At the r2SCAN+rVV10 level, MnS₂ (I-42d) shows a conventional cell volume of 255.2 Å³, a number of formula units Z of 4 and a volume per atom of 21.27 Å³. At the PBEsol0 level, Pt₂Ge₂TeS (P2₁) shows a conventional cell volume of 219.6 Å³ and a number of formula units Z of 2. At the DFT (PBEsol) level, SrMnSn (P4/nmm) shows a volume of the conventional unit cell (Z = 2) of 157.6 Å³. At the DFT (r2SCAN) level, GaB₄As₄Sb (I-4) shows a cell volume (Z = 2) of 322.7 Å³.